Ag2FeGeS4 [I-4]; r2SCAN shifted to the HSE06 gap; refractive index at 589 nm (across c): 2.81; refractive index at 589 nm (along c): 2.86
C2H5N9O [P2_1/c]; r2SCAN+rVV10 shifted to the HSE06 gap; refractive index at 589 nm (at 21° from c): 1.45; refractive index at 589 nm (at 21° from a): 1.88; refractive index at 589 nm (along b): 1.88